BaCaAu₂Si₂ in No. 25 / RPBE / cell volume: 155.8 Å³ / number of formula units Z: 1 / volume per atom: 25.96 Å³
zinc-blende GaN in F-43m / DFT (PBEsol) / cell volume: 94.82 Å³ / number of atoms in the cell: 8
InBNAs in No. 156 / rev-vdW-DF2 / cell volume (4 atoms): 65.05 Å³ / volume per atom: 16.26 Å³
Zn₃SeTeS in No. 9 / SevenNet-0+D3(BJ) (machine-learned potential) / cell volume: 559.4 Å³ / number of formula units Z: 4
Cs₂NaBiO₃ in No. 160 / HSEsol / cell volume (hexagonal axes): 585.7 Å³ / number of formula units Z: 3
LiZrCu₂ in No. 225 / r2SCAN meta-GGA / cell volume (Z = 4): 240.5 Å³ / volume per atom: 15.03 Å³
Hf₂TiSeS₅ in No. 8 / r²SCAN+D3(BJ) / cell volume: 393.4 Å³ / number of formula units Z: 2
ordered Hf₀.₅Ti₀.₅O₂ in No. 123 / DFT (PBE) / cell volume (6 atoms): 61.06 Å³
SrCa4Bi2O2 in Pmm2 / mBEEF / cell volume (9 atoms): 231.4 Å³ / volume per atom: 25.71 Å³
Fe2Co2Ni3 in I4mm / PET-OMat-S (machine-learned potential) / cell volume (14 atoms): 154.2 Å³
TaCdCu in P4/nmm / DFT (PBEsol) / cell volume (Z = 2): 97.67 Å³
Ba₅Pd₄As₄ in No. 119 / DFT (PBEsol) / cell volume: 693.2 Å³ / number of formula units Z: 2
Na4Zr2Si3O12 in R-3c / r2SCAN meta-GGA / cell volume (hexagonal axes, 126 atoms): 1620 Å³ / volume per atom: 12.86 Å³
In₃N₂As in No. 119 / DFT-LDA / cell volume (12 atoms): 226.8 Å³ / volume per atom: 18.90 Å³
TlInSc2O4 in Cm / DFT (PBEsol) / cell volume (Z = 2): 272.5 Å³ / volume per atom: 17.03 Å³
AlCu in No. 123 / EAM (force field) / cell volume (6 atoms): 86.57 Å³
ScMo2Al4 in I4/mmm / HSE06 hybrid DFT / cell volume: 229.3 Å³ / number of formula units Z: 2
W₂Ru₂CN in No. 6 / r²SCAN+SOC / cell volume (Z = 1): 69.82 Å³ / volume per atom: 11.64 Å³
LaPd4Al2 in I4/mmm / PET-OMat-S (machine-learned potential) / cell volume (Z = 2): 246.7 Å³
Cs₂EuAlO₄ in No. 82 / r2SCAN meta-GGA / cell volume (Z = 2): 329.4 Å³ / volume per atom: 20.59 Å³
CsCNS in No. 57 / DFT (PBEsol) / cell volume: 413.0 Å³ / number of formula units Z: 4 / volume per atom: 25.81 Å³
Zn₂SeTe in No. 156 / Stillinger-Weber (force field) / cell volume: 102.6 Å³ / number of formula units Z: 1 / volume per atom: 25.64 Å³
SrPb₂N₂ in No. 164 / LAK / cell volume (Z = 1): 111.4 Å³
SnHfSi₂O₈ in No. 35 / DFT (PBEsol) / cell volume: 239.3 Å³ / number of formula units Z: 2